Simulation summary

compound  space group  method  result
GeSb2Te4  R3m  DFT (LDA)  unit cell volume (hexagonal axes, 21 atoms) 626.4 Å³; volume per atom 29.83 Å³
monoclinic ordered Zr$_{0.5}$Ti$_{0.5}$S$_2$  Pc  DFT-PBE  unit cell volume (12 atoms) 227.2 Å³
cubic Cd$_{31}$MoSe$_{32}$  Pm$\bar{3}$m  DFT-r2SCAN  unit cell volume 1467 Å³; number of formula units Z 1
cubic GaS$_8$V$_4$  -  r2SCAN+D4  unit cell volume 901.2 Å³; number of atoms in the cell 52
orthorhombic AgF$_5$Zn$_2$  Cmcm  DFT-r2SCAN  unit cell volume (Z = 4) 411.8 Å³
hexagonal AgBiCa  P6$_3$mc  r2SCAN+rVV10  unit cell volume (6 atoms) 156.5 Å³; volume per atom 26.09 Å³
ScHfIr2  Immm  DFT-r2SCAN  unit cell volume 135.9 Å³; number of formula units Z 2
anti-K2NiF4-type Bi$_2$Ca$_4$O  -  DFT-r2SCAN  unit cell volume (Z = 2) 370.3 Å³
bcc elemental tantalum  -  DFT-PBE  unit cell volume (2 atoms) 36.59 Å³
Zr8Mo4O16(NO4)(PO4)7  P1  DFT-HSE06  unit cell volume 1053 Å³; number of atoms in the cell 68
triclinic SbSe$_2$Tl  P$\bar{1}$  r2SCAN+rVV10  unit cell volume (Z = 4) 469.6 Å³; volume per atom 29.35 Å³
monoclinic Br$_6$InLi$_2$Tl$_3$  C2/m  r2SCAN+rVV10  unit cell volume (24 atoms) 718.1 Å³
monoclinic Al$_2$B$_2$GaN$_3$P$_2$  Cm  DFT-PBEsol  unit cell volume (20 atoms) 227.0 Å³
monoclinic CLi$_2$NaNiO$_7$P  P2$_1$  r2SCAN+U  unit cell volume (26 atoms) 269.4 Å³
rhombohedral LuNaO$_2$  R$\bar{3}$m  DFT-r2SCAN  unit cell volume (hexagonal axes) 156.6 Å³; number of formula units Z 3; volume per atom 13.05 Å³
tetragonal ordered PbHf$_{0.5}$Ti$_{0.5}$O$_3$  P4mm  SevenNet-0 (machine-learned potential)  unit cell volume (10 atoms) 138.9 Å³
tetragonal Ag$_4$BaSb$_2$  P4$_2$/mnm  DFT-r2SCAN  unit cell volume (Z = 2) 340.0 Å³
hexagonal Al$_3$La$_3$RhSn$_2$  P$\bar{6}$2m  PET-MAD-S 1.6 (machine-learned potential)  unit cell volume (9 atoms) 223.3 Å³; volume per atom 24.81 Å³
CaAuGa  Imm2  DFT-PBEsol  unit cell volume (Z = 4) 250.0 Å³
tetragonal CuTaTi  P4/nmm  DFT-PBEsol  unit cell volume 90.85 Å³; number of formula units Z 2
monoclinic Cs$_2$GeSi  C2/c  DFT-r2SCAN  unit cell volume 1288 Å³; number of formula units Z 8
monoclinic AgS$_2$Tl  C2/m  PET-MAD-S 1.6 (machine-learned potential)  unit cell volume (Z = 2) 166.5 Å³; volume per atom 20.82 Å³
cubic CsRbSe  F$\bar{4}$3m  DFT-HSE06  unit cell volume 566.9 Å³; number of atoms in the cell 12; volume per atom 47.24 Å³
tetragonal N$_2$TiZr  P4/mmm  RPBE  unit cell volume 44.90 Å³; number of formula units Z 1; volume per atom 11.22 Å³